compound	space group	theory	result
stannous phosphite (SnHPO₃)	Cc	DFT-HSE06	calculated layer band gap 5.17 eV
W₂Ta₂O₁₁	R3̄m	DFT-HSE06	calculated layer band gap 4.47 eV
SnZrSe₃S	Pmn2₁	DFT-HSE06	calculated layer band gap 0.52 eV
V₂CoS₆	C2/m	r2SCAN+rVV10	calculated layer band gap 0.00 eV
Na2Tl2OBr2	I4/mmm	DFT-HSE06	calculated layer band gap 3.38 eV
ordered Sb₂Te₁.₅Se₁.₅	Cm	DFT-HSE06	calculated layer band gap 0.99 eV
YPSe₃S	P1̄	r2SCAN+rVV10	calculated layer band gap 1.93 eV; calculated layer least direct gap 1.98 eV
SnGe₆Te₈	R3̄	r2SCAN+rVV10	calculated layer band gap 0.25 eV; calculated layer least direct gap 0.52 eV; calculated layer band gap with spin-orbit coupling 0.22 eV